Calculated properties

Task: estimate the phonons alone in r2SCAN, at 300 K result for Cu1 In2 Se4 (I-4, no. 82).
Answer: r2SCAN electron mean free path at 300 K, including any spin-orbit correction 4.3 nm and resistivity due to electron-phonon scattering at 300 K 67.30 μΩ-cm

Task: estimate the the Boltzmann equation for a metal (on r2SCAN's electron-phonon coupling, with PBEsol's spin-orbit correction) result for Pt3 Se4 (R-3m, no. 166).
Answer: r2SCAN electron mean free path at 300 K, including any spin-orbit correction 7.1 nm, resistivity due to electron-phonon scattering at 300 K 34.90 μΩ-cm, r2SCAN resistivity of a square wire of width 8 nm at 300 K, including any spin-orbit correction 41.5 μΩ-cm, r2SCAN Drude scattering time τ of electrons at 300 K, including any SOC correction 13.2 fs, resistivity anisotropy ρ_max/ρ_min (r2SCAN, with any spin-orbit correction) 5.35 and electrical resistivity due to phonon scattering at 300 K in the direction of highest conductivity (r²SCAN plus any spin-orbit coupling correction) 25.44 μΩ-cm

Task: estimate the phonons alone in r2SCAN, at 300 K result for Cs2Cl (P4/nmm).
Answer: r2SCAN electron mean free path at 300 K, including any spin-orbit correction 31.4 nm and phonon-limited electrical resistivity at 300 K (r2SCAN, including any spin-orbit correction) 19.47 μΩ-cm